{"formula": "Ba2Rh5B4", "sg": "Fmmm", "xc": "r2SCAN+DMFT at 600 K with a fixed double counting", "magnetic ions' share of the states at the poorer edge of the gap by DMFT, taken as 0 if there is no gap or a wide band sets it [%]": 0.00}
{"formula": "I-42d CuAlTe2(110) on Pm-3m CsCl(110)", "xc": "r2SCAN+rVV10 with HSE06 band edges", "valence offset (film less substrate) [eV]": 4.40, "conduction offset (film less substrate) [eV]": -0.08}
{"formula": "BeMgTe₂", "sg": "Pmn2₁, no. 31", "xc": "r2SCAN and r2SCAN+rVV10", "largest Pockels coefficient [pm/V]": 0.91, "largest n3r [pm/V]": 13.3, "largest n3r over the permittivity along the field [pm/V]": 1.67}
{"formula": "CaS₃Sc₂", "sg": "P3̄m1, no. 164", "xc": "r2SCAN", "absorption of a small sphere in water (400 to 700 nm) [μm²/μm³]": 36, "absorption of a small sphere in water (700 to 1350 nm) [μm²/μm³]": 11}